According to r2SCAN+rVV10, glassy Ge46In6Se48 (remark: a learned potential made the glass) has a harmonic heat capacity (500 K) of 0.313 J/(g K) and a harmonic heat capacity (600 K) of 0.315 J/(g K).
At the r2SCAN+rVV10 level, glassy 58SiO2–42MgO (mol%) (remark: a learned potential made the glass) shows a harmonic heat capacity (500 K) of 1.01 J/(g K) and a harmonic heat capacity (600 K) of 1.07 J/(g K).
According to r2SCAN+rVV10, glassy 72.6Al2O3–23ZrO2–4.4Ta2O5 (mol%) (remark: a learned potential made the glass) has a harmonic heat capacity (500 K) of 0.797 J/(g K) and a harmonic heat capacity (600 K) of 0.837 J/(g K).
According to r2SCAN+rVV10, glassy 85.1ZnO–14.9In2O3 (mol%) (remark: a learned potential made the glass) has a harmonic heat capacity (500 K) of 0.507 J/(g K) and a harmonic heat capacity (600 K) of 0.520 J/(g K).
According to r2SCAN+rVV10, glassy As16Se78Te6 (remark: a learned potential made the glass) has a harmonic heat capacity (500 K) of 0.302 J/(g K) and a harmonic heat capacity (600 K) of 0.303 J/(g K).
At the r2SCAN+rVV10 level, glassy 54ZrO2–22.6La2O3–18.2Al2O3–5.1Nb2O5 (mol%) (remark: a learned potential made the glass) shows a harmonic heat capacity (500 K) of 0.519 J/(g K) and a harmonic heat capacity (600 K) of 0.536 J/(g K).
According to r²SCAN, glassy Ta67N33 (remark: a learned potential made the glass; some cells are partly ordered) has a harmonic heat capacity (100 K) of 0.100 J/(g K), a harmonic heat capacity (150 K) of 0.127 J/(g K), a harmonic heat capacity (200 K) of 0.145 J/(g K), a harmonic heat capacity (250 K) of 0.158 J/(g K), a harmonic heat capacity (300 K) of 0.167 J/(g K) and a harmonic heat capacity (400 K) of 0.178 J/(g K).
According to r2SCAN+rVV10, amorphous As26Ge20Se54 (remark: a learned potential made the glass) has a harmonic heat capacity (500 K) of 0.319 J/(g K) and a harmonic heat capacity (600 K) of 0.321 J/(g K).
According to r2SCAN+rVV10, amorphous As31Ge22Te47 (remark: a learned potential made the glass) has a harmonic heat capacity (500 K) of 0.248 J/(g K) and a harmonic heat capacity (600 K) of 0.249 J/(g K).
According to r2SCAN+rVV10, glassy Ge50S35Te15 (remark: a learned potential made the glass) has a harmonic heat capacity (100 K) of 0.238 J/(g K), a harmonic heat capacity (150 K) of 0.293 J/(g K), a harmonic heat capacity (200 K) of 0.323 J/(g K), a harmonic heat capacity (250 K) of 0.339 J/(g K), a harmonic heat capacity (300 K) of 0.349 J/(g K) and a harmonic heat capacity (400 K) of 0.359 J/(g K).
According to r2SCAN+rVV10, glassy 88SiO2–12ZrO2 (mol%) (remark: a learned potential made the glass) has a harmonic heat capacity (100 K) of 0.249 J/(g K), a harmonic heat capacity (150 K) of 0.385 J/(g K), a harmonic heat capacity (200 K) of 0.498 J/(g K), a harmonic heat capacity (250 K) of 0.593 J/(g K), a harmonic heat capacity (300 K) of 0.672 J/(g K) and a harmonic heat capacity (400 K) of 0.793 J/(g K).
According to r2SCAN+rVV10, glassy 70SnO2–16SiO2–14ZnO (mol%) (remark: a learned potential made the glass) has a harmonic heat capacity (500 K) of 0.493 J/(g K) and a harmonic heat capacity (600 K) of 0.512 J/(g K).
According to r²SCAN, melt-quenched amorphous Fe68W12Hf11P9 (remark: a learned potential made the glass) has a harmonic heat capacity (100 K) of 0.175 J/(g K), a harmonic heat capacity (150 K) of 0.228 J/(g K), a harmonic heat capacity (200 K) of 0.254 J/(g K), a harmonic heat capacity (250 K) of 0.269 J/(g K), a harmonic heat capacity (300 K) of 0.277 J/(g K) and a harmonic heat capacity (400 K) of 0.287 J/(g K).
According to r2SCAN+rVV10, glassy Ge20Te80 (remark: a learned potential made the glass) has a harmonic heat capacity (500 K) of 0.212 J/(g K) and a harmonic heat capacity (600 K) of 0.212 J/(g K).
According to r²SCAN, amorphous W76Zn24 (remark: a learned potential made the glass; some cells are partly ordered) has a harmonic heat capacity (100 K) of 0.112 J/(g K), a harmonic heat capacity (150 K) of 0.135 J/(g K), a harmonic heat capacity (200 K) of 0.145 J/(g K), a harmonic heat capacity (250 K) of 0.150 J/(g K), a harmonic heat capacity (300 K) of 0.153 J/(g K) and a harmonic heat capacity (400 K) of 0.156 J/(g K).
At the r²SCAN level, melt-quenched amorphous Co74B26 (remark: a learned potential made the glass) shows a harmonic heat capacity (100 K) of 0.222 J/(g K), a harmonic heat capacity (150 K) of 0.320 J/(g K), a harmonic heat capacity (200 K) of 0.383 J/(g K), a harmonic heat capacity (250 K) of 0.424 J/(g K), a harmonic heat capacity (300 K) of 0.451 J/(g K) and a harmonic heat capacity (400 K) of 0.484 J/(g K).